Simulation summary

r2SCAN + SOC gives holes in the valence band of Cu2SiTe2Se (space group Cmc21) (remark: The undoped crystal's own electrons and holes change the coefficient by 10 μV/K or more up to 10¹⁹ per cm³ at 600 K and up to 10²⁰ at 900 K, and the second set's often at heavier doping and lower temperature too. Those values, of which some even have their sign reversed, hang on the gap, and on giving electrons and holes the same relaxation time. r2SCAN usually makes a gap too narrow. HSE06 gives these bands a gap of 0.94 eV) an absolute Seebeck coefficient S(T = 300 K) at doping level N = 1e+18 cm⁻³ of 558 μV K⁻¹, an absolute Seebeck coefficient S(T = 300 K) at doping level N = 1e+19 cm⁻³ of 362 μV K⁻¹, an absolute Seebeck coefficient S(T = 300 K) at doping level N = 1e+20 cm⁻³ of 180 μV K⁻¹ and an absolute Seebeck coefficient S(T = 300 K) at doping level N = 1e+21 cm⁻³ of 50 μV K⁻¹.

LDA (VWN) predicts that BiIn2Ni3 (space group P6/mmm) has a mean density of states in a window of roughly ±0.2 eV centred on EF of 0.721 states/eV per atom.

r²SCAN gives a self-trapped hole in BiGaIr2S6 (space group P21/m) (remark: no self-trapped carrier was found) a trapping energy E_trap of 0.00 eV.

r2SCAN with HSE06 band edges predicts that a Tb substitutional on Ba in TiBa2Si2O8 (space group P4bm) (in the growth environment that most promotes this defect) (remark: further charges may be stable) has a formation energy E_f of the defect with charge +1 for a Fermi level at the top of the valence band of -3.26 eV.

the RPA on formation and cohesion (on r2SCAN's orbitals) predicts that CoNbB (space group Pnma) has a cohesive energy E_coh from ACFDT-RPA of 6.15 eV atom⁻¹.

r2SCAN+U+rVV10 gives RbGeVBr6 (space group P312) a hole effective density of states (Nv) at 300 K of 2.2e+20 cm⁻³, an E(VB) − E(VB−1) in the spin channel of the valence-band maximum of 0.58 eV and a depth of the opposite-spin valence-band top below the VBM of 0.34 eV.

r²SCAN gives GaRuNiMg (space group Pmmm) an electron occupation of the 4p subshell per gallium atom of 2.5 and a centroid of the occupied Ga 4p PDOS (EF = 0) of -3.43 eV.

vdW-DF2 gives Pb (space group Fm-3m) a unit cell dimension a of 5.238 Å. Experimentally, Pb (Fm-3m) has a = 4.94 Å.

r2SCAN+rVV10 gives CrCuNaTe3 (space group P21/m) a Cu 3d partial density of states at the Fermi level per eV per Cu atom of 0.23, a Cr 3d partial density of states at the Fermi level per eV per Cr atom of 0.19, a Te 5s partial density of states at the Fermi level per eV per Te atom of 0.006 and a Te 5p partial density of states at the Fermi level per eV per Te atom of 0.40.

HSE06 + SOC predicts that GaAs/In0.4375Ga0.5625P on GaAs(110) has a conduction band lineup (second layer measured from the first layer) of 0.173 eV, a valence band lineup (first layer measured from the second layer) of 0.464 eV, a theoretical band gap of the first layer of 1.30 eV and a theoretical band gap of the second layer of 1.94 eV.

r²SCAN predicts that Cu4Pd8La (space group C2/m) has a unit cell dimension a of 10.21 Å, a unit cell dimension b of 8.906 Å and a unit-cell edge length c of 4.988 Å.

r2SCAN+rVV10 with HSE06 band edges predicts that Pm-3m SrZrO3(100) on P63/mmc Na3P(0001) has a valence band lineup (film measured from the substrate) of -2.31 eV and a conduction band lineup (film measured from the substrate) of 1.38 eV.

r²SCAN gives the (0001) Pd2TlSe3 surface (space group P-3m1) (outermost layer Tl, subsurface 3 Se) a direction-averaged surface stress (tensile positive) of 0.3 N/m.

r2SCAN+U gives SrMnS2O8 (space group R-3) an electron effective mass m* of 0.87 m_0.

r²SCAN gives the 121Sb Mössbauer spectrum of Sr2Ni4BiSb3 (space group P-4m2) a site-averaged isomer shift δIS (rel. to InSb) of 1.31 mm/s.

r2SCAN+rVV10 gives an Ir substitutional on Co in CoRuHfSc (space group F-43m) (1 out of 8) a spin polarisation in the vicinity of the Fermi level of 25.78 % and a largest on-site spin moment of 1.083 μ_B.

HSE06 predicts that AgCsP2O6 (space group P21/c) has a theoretical band-gap energy of 4.77 eV.

r2SCAN+rVV10 predicts that C17H11N2O4Re (space group P-1) has a Bader partial charge averaged over N sites of -1.35 e, a Bader partial charge averaged over H sites of 0.08 e, a Bader partial charge averaged over Re sites of 1.63 e, a Bader partial charge averaged over C sites of 0.30 e and a Bader partial charge averaged over O sites of -1.22 e.

r2SCAN + SOC predicts that Pd8Fe2Ge (space group C2/m) has a magnetocrystalline anisotropy K of 0.47 MJ/m³, a magnetocrystalline anisotropy energy of 0.24 meV per magnetic atom, a magnetocrystalline anisotropy field μ₀H_A of 2.0 T, a κ (magnetic hardness) of 1.28, a theoretical maximum energy product of 72 kJ/m³ and a magnetic polarization J (spin only) of 0.60 T.

HSE06 gives a N substitutional on Te in Bi3LaTe6 (space group P21/m) (atomic position 2e: 0.97, 0.25, 0.11) a charge-state transition level (0/−) referenced to the VBM of 0.00 eV and a charge-state transition level (0/−) under the CBM of 1.13 eV.

vdW-DF2 gives monoclinic MnCuO2 an elastic constant C33 of 300 GPa, an elastic constant C44 of 31.0 GPa and an elastic constant C66 of 36.0 GPa.

r2SCAN+U+rVV10 gives VInI2F (space group P4/mmm) an electron occupation of the 5s subshell per indium atom of 1.9, an occupied In 5s band center relative to the valence band maximum of -3.50 eV, an electron occupation of the 5p subshell per indium atom of 0.8, an occupied In 5p band center relative to the valence band maximum of -3.35 eV, an electron occupation of the 3d subshell per vanadium atom of 3.5 and an occupied V 3d band center relative to the valence band maximum of -1.24 eV.

r²SCAN predicts that PdNiW (space group Cmcm) has a reflectance at a wavelength of 450 nm of 58 %, a reflectance at a wavelength of 550 nm of 58 %, a reflectance at a wavelength of 633 nm of 58 % and a reflectance at a wavelength of 650 nm of 58 %.

GGA-PBEsol gives Ca3SiO5 (space group P-43m) (remark: without LO-TO splitting) a top zone-centre optical mode of 910 1/cm.